| Compound | Space group | Functional | Shortest Fe–O distance [Å] | Shortest Tl–O distance [Å] | Shortest Rb–O distance [Å] |
|---|---|---|---|---|---|
| Rb2TlFeO4 | I-4 | r2SCAN+U | 1.88 | 2.15 | 2.80 |